Computed values

* RbKBa4SbAsO2 (No. 51): r²SCAN+rVV10 unit cell volume (Z = 2) 598.6 Å³, volume per atom 29.93 Å³
* ZrGeSi (No. 22): PBEsol unit cell volume 405.8 Å³, number of formula units Z 8, volume per atom 16.91 Å³
* Ag7NiAl8Te15I (No. 1): r2SCAN conventional cell volume 968.0 Å³, number of atoms in the cell 32, volume per atom 30.25 Å³
* CsCuCd3Te4 (C222): r²SCAN+rVV10 cell volume 1239 Å³, number of atoms in the cell 36, volume per atom 34.41 Å³
* BiScO3 (P3m1): PBEsol cell volume V 67.80 Å³, number of formula units Z 1, volume per atom 13.56 Å³
* MgO (P42/mnm): PET-OMAD-S (machine-learned potential) volume of the conventional unit cell (8 atoms) 99.70 Å³, volume per atom 12.46 Å³
* MnFe2PtPd2 (P4mm): r2SCAN unit cell volume 84.97 Å³, number of atoms in the cell 6, volume per atom 14.16 Å³
* zincblende gallium monoarsenide (No. 216): PBE unit-cell volume 189.9 Å³, number of atoms in the cell 8
* Sr2LaIn (No. 225): PBE conventional cell volume 612.0 Å³, number of atoms in the cell 16, volume per atom 38.25 Å³
* HCaOCl (No. 186): PBE volume of the unit cell (Z = 2) 131.4 Å³
* ZnTaNO2 (No. 140): PBEsol unit-cell volume 226.2 Å³, number of atoms in the cell 20
* CaMgRe2O6 (No. 26): HSE06 unit cell volume (20 atoms) 221.0 Å³, volume per atom 11.05 Å³